- CaBi2TaO8 (calcium bismuth tantalum oxide) (space group Cmmm): r2SCAN second-order elastic constant C11 343 GPa, second-order elastic constant C12 2.8 GPa, second-order elastic constant C13 96.8 GPa, second-order elastic constant C22 291 GPa, second-order elastic constant C23 103 GPa, second-order elastic constant C33 312 GPa
- Y5AgSe4 (yttrium silver selenide) (space group C2/m): r2SCAN second-order elastic constant C46 -18.7 GPa
- CoS6F2 (space group P-1): r2SCAN+rVV10 second-order elastic constant C24 -8.2 GPa, second-order elastic constant C25 -4.3 GPa, second-order elastic constant C26 2.8 GPa, second-order elastic constant C34 -13.6 GPa, second-order elastic constant C35 1.2 GPa, second-order elastic constant C36 0.0 GPa
- MgZnPdO4 (magnesium zinc palladium oxide) (space group Imma): r2SCAN second-order elastic constant C44 83.3 GPa, second-order elastic constant C55 70.0 GPa, second-order elastic constant C66 51.3 GPa
- SrCu3Au2 (space group P6/mmm): r2SCAN second-order elastic constant C11 134 GPa, second-order elastic constant C12 66.7 GPa, second-order elastic constant C13 79.1 GPa, second-order elastic constant C33 192 GPa, second-order elastic constant C44 38.0 GPa
- Ca2CuAlO5 (calcium copper aluminum oxide) (space group Ima2): r2SCAN second-order elastic constant C44 75.4 GPa, second-order elastic constant C55 72.6 GPa, second-order elastic constant C66 79.9 GPa
- La7SiBi2N2 (space group I4/mmm): r2SCAN+rVV10 second-order elastic constant C11 126 GPa, second-order elastic constant C12 31.3 GPa, second-order elastic constant C13 36.8 GPa, second-order elastic constant C33 128 GPa, second-order elastic constant C44 24.8 GPa, second-order elastic constant C66 35.8 GPa
- intermetallic Ca3Ga3Al2 (space group Cmcm): r2SCAN second-order elastic constant C44 40.4 GPa, second-order elastic constant C55 44.4 GPa, second-order elastic constant C66 43.3 GPa